Simulation summary

Crystal  Space group  Case  Method  Longest La–X distance (X = first-shell neighbor) [Å]  Relative change in the (010) interplanar spacing [%]
Ba2LaTaO6  P21/c  -1.2% biaxial strain in the (010) plane  HSE  2.387  1.113